First-principles data

We ran SevenNet-0+D3(BJ) (machine-learned potential) on Rb2AuF (R-3m) and found that its lowest optical phonon frequency at Γ (imaginary shown as negative) is 58.51 1/cm. We ran r²SCAN+rVV10 on P6/mmm TaB2(10-12) on Fm-3m TiC(100) and found that its W_sep is 3.89 J/m^2, its d_min (film–substrate) is 1.68 Å and its ΔΦ (TaB₂ relative to TiC) is -0.502 eV. We ran r²SCAN+rVV10 on La7RuCl12 (R-3) and found that its formation energy per atom is -2.30 eV atom⁻¹. When orthorhombic Li₂NpO₄ (No. 74) is calculated with HSE, the calculated band gap is 3.46 eV. When Sc5Sb2As2 (Cmce) is calculated with r²SCAN, the total spin magnetic moment with spin-orbit coupling is 2.51 μB per formula unit. We ran r²SCAN on tetragonal CsRbCa₂Bi₂ (No. 99) and found that its formation energy per atom is -0.90 eV atom⁻¹. We ran r²SCAN on La2PdAu3Sn4 (P-4m2) and found that its spectral width of the indefinite-permittivity range is 0.00 eV and its average interband ε₂ between 800 and 2500 nm is 27. When Pm-3m FeCo(110) on P42/mnm SnO2(100) is calculated with r²SCAN+rVV10, the d_min (film–substrate) is 1.89 Å and the dipole potential step across the interface is -1.08 eV. When orthorhombic Zn₃HgSe₄ (No. 25) is calculated with HSE, the average electron effective mass is 0.11 m0. When monoclinic KLiGeCl₄ (No. 11) is calculated with HSE, the calculated lowest direct bandgap is 4.21 eV and the calculated fundamental gap including spin–orbit effects is 4.21 eV. When monoclinic Al₃AsSe₃ (No. 8) (temperature: 300 K) is calculated with r²SCAN+rVV10, the median velocity of phonons carrying heat along the best-conducting direction is 1.7 km s⁻¹ and the median heat-carrier lifetime in the most thermally conductive direction is 21 ps. When tetragonal Zn₂SnSiAs₄ (No. 82) is calculated with r²SCAN, the conduction-band Fröhlich electron–phonon coupling constant is 0.066, the electron polaron binding energy is 2.1 meV, the polaron mass for electrons is 0.070 m0, the hole Fröhlich coupling constant is 0.143, the hole-polaron binding energy E_b is 4.4 meV and the average energy of the polar longitudinal-optic modes is 31 meV. We ran r²SCAN+U on monoclinic Li₃NiCoMnO₆ (No. 5) and found that its Curie-Weiss temperature θ_CW is -25 K. We ran r²SCAN on Y5Se2S5 (C2/m) and found that its elastic constant C11 is 121 GPa, its elastic constant C12 is 48.4 GPa, its elastic constant C13 is 57.4 GPa, its elastic constant C22 is 152 GPa, its elastic constant C23 is 40.8 GPa and its elastic constant C33 is 123 GPa. We ran DD-r²SCANH on tetragonal Nd₂CdO₂Se₂ (No. 137) (remark: 4f levels left out) and found that its calculated band gap is 3.56 eV. We ran r²SCAN on monoclinic Y₃Ni₄Cu₂ (No. 12) and found that its V_zz at the Cu nucleus is 4.95 ×10²¹ V/m², its Cu-site field-gradient asymmetry parameter is 0.48, its magnitude of the Cu quadrupole coupling constant is 26.3 MHz and its max. NQR freq. (Cu) is 13.7 MHz. We ran r²SCAN+U+rVV10 on monoclinic molybdenum triiodide (No. 11) and found that its energy above the convex hull is 375 meV per atom, its crystal density is 5.26 g/cm^3 and its formation energy E_f calculated with spin–orbit coupling (SOC) is -0.105 eV atom⁻¹. Experiment gives MoI3 (phase not stated) a formation enthalpy of -113 kJ/mol. When marcasite iron(II) disulfide (No. 58) is calculated with GGA-PBEsol, the average electron effective mass is 1.47 m0. We ran r²SCAN on tetragonal silicon carbide (No. 136) and found that its energy above the convex hull is 84 meV per atom, its atomisation energy per atom is 6.36 eV atom⁻¹ and its crystal density is 3.09 g/cm^3. In the lab, SiC (phase not stated) shows a cohesive energy of 6.34 eV per atom (bulk 3D crystal) and a density of 3.2 g/cm³ (fiber). We ran r²SCAN on the Mo/In₂AsP(110) interface and found that its interfacial energy per unit area (γ_int) is 0.839 J/m^2. When rhombohedral LaBi₂Te₄I (No. 160) is calculated with HSE06 with spin-orbit coupling, the fraction of the CBM spin texture along a single axis (HSE06) is 50 %, the CBM spin splitting (HSE06) is 271 meV, the HSE06 band gap including spin-orbit coupling is 0.26 eV, the proportion of spin along one axis at the top of the valence band (HSE06 functional) is 50 %, the spin splitting at the top of the valence band with the HSE06 hybrid functional is 155 meV and the linear spin-splitting coefficient at the valence band maximum (HSE06) is 1.91 eV Å. We ran DFT-LDA on Li7In (P-1) (remark: without LO-TO splitting) and found that its top zone-centre optical mode is 382 1/cm. When hexagonal Ni₃Sn is calculated with r²SCAN, harmonic, the highest r2SCAN phonon frequency is 272 1/cm, the softest cell-doubling zone-boundary phonon in r2SCAN (imaginary frequencies given as negative) is 82 1/cm, the first phonon band gap edge ratio from r2SCAN (upper/lower, 1 when there is no gap) is 1, the RMS displacement of Sn along one axis at 0 K (r2SCAN) is 0.0329 Å, the Sn phonon band center from r2SCAN is 152 1/cm and the r²SCAN average force constant of tin is 182 N/m. We ran r²SCAN on SrLaIn (P3m1) and found that its reflectivity for light of wavelength 450 nm is 47 %, its reflectivity for light of wavelength 550 nm is 52 %, its reflectivity for light of wavelength 633 nm is 54 % and its reflectivity for light of wavelength 650 nm is 54 %.